First-principles data

We ran r2SCAN+rVV10 on BaRuSb2 (Cmcm) and found that its principal EFG component V_zz at the Ba site is 2.52 ×10²¹ V/m², its (V_xx − V_yy)/V_zz at the Ba site is 0.30, its size of the Ba NMR quadrupolar coupling C_Q is 14.4 MHz, its highest zero-field quadrupole resonance frequency of the Ba nuclei is 7.30 MHz, its principal EFG component V_zz at the Ru site is 0.97 ×10²¹ V/m² and its (V_xx − V_yy)/V_zz at the Ru site is 0.09. We ran HISS on Au substituting for Si in Co2Si (Pnma) (1 in 8) and found that its DOS near E_F (about ±0.4 eV) is 0.172 states/eV per atom, its spin polarization around the Fermi energy is 17.34 %, its total spin magnetic moment of the cell is 22.88 μB and its max. atomic spin moment m_s is 1.878 μB. We ran r2SCAN on Al2 Se6 Zn3 (R3, rhombohedral) (evaluated at temperature T = 300 K) and found that its percentage ratio of third-order to harmonic forces under classical thermal sampling is 19, its four-phonon percentage of the total scattering rate of heat-carrying phonons is 8 and its percent of lattice heat conduction due to interband phonon tunneling is 1. We ran r2SCAN on Hf1 In1 Ru2 (Fm-3m, cubic) and found that its Fermi-level density of states g(E_F) in the presence of SOC is 0.97 per eV per atom. We ran r2SCAN+rVV10 on GaSCl (Pmn21) and found that its heat of formation is -1.1 eV/atom. We ran PBEsol on C2 N3 Nb6 O1 (Cm, monoclinic) (+2.4% (001) biaxial strain) and found that its frequency of the lowest Γ-point optical mode (negative values denote imaginary frequencies) is 175.8 cm^-1. When Br2 Cl4 Gd1 Rb3 (C2, monoclinic) is calculated with r2SCAN+rVV10, the average partial charge on rubidium by Bader partitioning is 0.86 e, the average partial charge on gadolinium by Bader partitioning is 2.08 e, the average partial charge on bromine by Bader partitioning is -0.76 e and the average partial charge on chlorine by Bader partitioning is -0.78 e. We ran r2SCAN on C1 I2 La4 Ru1 (P-3m1, trigonal) and found that its V/N is 30 Å³ per atom. When H6 Li1 Mn1 Tl2 (P-3m1, trigonal) (under 4 GPa) is calculated with PBEsol, the DOS near E_F (about ±0.2 eV) is 0.289 states/eV per atom, the spin polarization around the Fermi energy is -95.22 %, the max. atomic spin moment m_s is 1.933 μB, the magnetocrystalline anisotropy energy E_MCA (positive favors an easy axis) is -0.029 meV/atom, the magnetocrystalline anisotropy constant K (K > 0 for an easy axis) is -0.456 MJ/m³ and the atomic orbital magnetic moment (most magnetic element) is -0.002 μB. We ran r2SCAN with HSE06 band edges on Al replacing Mg in Mg3 N4 W1 (Pmn2₁, orthorhombic) (Wyckoff position 4b at (0.25, 0.33, 0.5)) (remark: further charges may be stable) and found that its ε(0/+1) − E_v is 3.74 eV and its donor ionization energy (0/+1) is 1.09 eV. We ran r2SCAN on the 193Ir Mössbauer spectrum of Y2Ir2Zn3 (C2/m) and found that its isomer shift (IS) at the Ir site relative to Ir metal is 1.08 mm/s. When KBr(100)/MnF₂(100), lattice match 2 is calculated with r2SCAN+rVV10, the separation work is 0.290 J/m^2, the d_min (film–substrate) is 2.80 Å and the interface dipole Δ is -1.17 eV.